First-principles data

compound; symmetry; theory; remark; magnetic moment per atom [μB/atom]
magnesium manganese beryllium arsenide (MgMn4BeAs4); No. 16; r2SCAN; -; 0.0
lithium thallium iron chloride (LiTl2FeCl6); No. 166; r²SCAN+U+rVV10; -; 0.0
nickel antimonide (Ni3Sb); No. 194; r2SCAN; -; 0.0
Cs6V2Cl7F5; No. 123; r²SCAN+U; the magnetic order is undecided; 0.0
NaY(CO3)2; No. 167; r2SCAN; -; 0.0
radium lead tungsten oxide (Ra2PbWO6); No. 12; r2SCAN; -; 0.0
ordered Mg0.5Zn0.5S; No. 122; r²SCANh; -; 0.0
MnS·H2O; Pmmn; r²SCAN+rVV10; -; 0.0
titanium fluoride (TiF2); No. 225; r²SCAN+rVV10; -; 0.0
technetium phosphide (Tc3P); No. 121; r2SCAN; -; 0.0
Cs2HgOBr2; No. 12; r²SCAN+rVV10; -; 0.0
lithium vanadium beryllium hydride (LiVBeH5); No. 15; r2SCAN; -; 0.0
CuCrO(AsO4); No. 15; r²SCAN+rVV10; the magnetic order is undecided; 0.2
α-SrUO4; -; r²SCAN+rVV10; -; 0.0
RuS2Br6; C2/c; r²SCAN+rVV10; -; 0.0
barium cobalt oxide (Ba8Co8O23); No. 1; r²SCAN+U; -; 0.0